{"compound": "hexagonal CaCo6As4", "space_group": "P-6m2", "method": "r²SCAN", "resistivity times mean free path along worst axis [×10⁻¹⁶ Ω m²]": 77.8}
{"compound": "tetragonal Hf3Ru2Zn", "space_group": "P4/mmm", "method": "r²SCAN", "resistivity times mean free path along worst axis [×10⁻¹⁶ Ω m²]": 58.8}
{"compound": "TaNiAu2", "space_group": "P4mm", "method": "r²SCAN", "resistivity times mean free path along worst axis [×10⁻¹⁶ Ω m²]": 14.4}
{"compound": "tetragonal GdPaMn4Si4", "space_group": "P4/mmm", "method": "r²SCAN", "resistivity times mean free path along worst axis [×10⁻¹⁶ Ω m²]": 31.6, "spin polarisation of current [%]": -2}
{"compound": "monoclinic HfTi5C6", "space_group": "C2/m", "method": "r²SCAN", "resistivity times mean free path along worst axis [×10⁻¹⁶ Ω m²]": 25.8}
{"compound": "trigonal MgRhBi2", "space_group": "P-3m1", "method": "r²SCAN", "resistivity times mean free path along worst axis [×10⁻¹⁶ Ω m²]": 33.3}
{"compound": "hexagonal LaZrPd4Al2", "space_group": "P-6m2", "method": "r²SCAN", "resistivity times mean free path along worst axis [×10⁻¹⁶ Ω m²]": 31.3}
{"compound": "hexagonal NbMoSi", "space_group": "P-62m", "method": "r²SCAN", "resistivity times mean free path along worst axis [×10⁻¹⁶ Ω m²]": 43.1}
{"compound": "orthorhombic MgPtSi", "space_group": "Pnma", "method": "r²SCAN", "resistivity times mean free path along worst axis [×10⁻¹⁶ Ω m²]": 34.7}
{"compound": "orthorhombic Li4Ba2GeSi", "space_group": "Pmm2", "method": "r²SCAN", "resistivity times mean free path along worst axis [×10⁻¹⁶ Ω m²]": 296}
{"compound": "tetragonal Y5RuRh4", "space_group": "P4/mmm", "method": "r²SCAN", "resistivity times mean free path along worst axis [×10⁻¹⁶ Ω m²]": 18.7}
{"compound": "rhombohedral VW8Mo4", "space_group": "R-3m", "method": "r²SCAN", "resistivity times mean free path along worst axis [×10⁻¹⁶ Ω m²]": 11.2}